Calculated properties

C14 Fe2Ta by PBE → unit cell volume 155.7 Å³, number of atoms in the cell 12, volume per atom 12.97 Å³